First-principles data

Q: What does r2SCAN with HSE06 band edges give for N on Ga's site in GaAl3N4 (Cm)?
A: The zero-phonon line for hole capture in charge state -1 is 2.58 eV, the reorganisation energy λ for hole capture by a centre of charge -1 is 0.82 eV, the ⟨ħω⟩ (h⁺ capture, initial q = -1) is 72 meV, the classical barrier for nonradiative hole capture in charge state -1 is 0.95 eV, the luminescence band maximum for radiative capture of a hole by the defect with charge -1 is 1.76 eV and the spectral width of the emission at T = 300 K (h⁺ capture, initial q = -1) is 0.61 eV.

Q: What does r2SCAN+SOC give for holes in SiO2 (#20)?
A: The Seebeck coefficient S at T = 900 K and doping concentration 1e+18 cm⁻³ is 819 μV K⁻¹, the Seebeck coefficient S at T = 900 K and doping concentration 1e+19 cm⁻³ is 621 μV K⁻¹, the Seebeck coefficient S at T = 900 K and doping concentration 1e+20 cm⁻³ is 423 μV K⁻¹ and the Seebeck coefficient S at T = 900 K and doping concentration 1e+21 cm⁻³ is 228 μV K⁻¹.

Task: estimate the optB86b-vdW result for C6H8N2O2 (#14) (at 8 GPa).
Answer: hole effective mass (harmonic mean over directions) 1.795 mₑ

Task: estimate the r2SCAN and HSE06 result for GdTa7O19 (#188).
Answer: max. thickness-shear k² 0.1 %, maximum e_31,f 0.11 C/m² and largest energy harvesting figure of merit e_31,f²/ε 0 GPa

Task: estimate the r2SCAN with HSE06 band edges result for Ce on Mg's site in high-pressure clinoenstatite (MgSiO3) (C2/c) (site 4e at 0 0.73 0.25).
Answer: number of singly occupied orbitals in the +2 charge state 0.00, number of singly occupied orbitals in the +1 charge state 1, number of singly occupied orbitals in the -1 charge state 1 and number of singly occupied orbitals in the -3 charge state 1

Q: What does HSE06 give for TlYP2S6 (P21)?
A: The calculated electronic band gap is 2.98 eV.

Q: What does r2SCAN+rVV10 give for XeF2 (#139)?
A: The m_e* is 1.60 mₑ.

Task: estimate the PET-OMat-S+D3(BJ) (machine-learned potential) result for VNO2F6 (#65) (at 3 GPa).
Answer: minimum optical phonon frequency ω_min at the Γ point (imaginary modes negative) 36.57 cm^-1

Q: What does r2SCAN+rVV10 with HSE06 band edges give for HfS3 (001) (P21/m)/AlN (11-20) (P63mc)?
A: The valence band lineup (HfS3 measured from AlN) is -0.34 eV and the conduction band lineup (HfS3 measured from AlN) is -4.05 eV.

Task: estimate the r²SCAN result for Ti4CoHg3 (#123).
Answer: total magnetic moment per atom 0.65 Bohr magnetons per atom

Task: estimate the r²SCAN result for Ca2AuSn (Amm2).
Answer: interband ε_2 averaged over 800–2500 nm 16

Q: What does r2SCAN+rVV10 give for RbAcSe2 (#166)?
A: The in-plane (ab) electron effective mass is 0.53 mₑ and the electron mass parallel to the c-axis is 0.62 mₑ.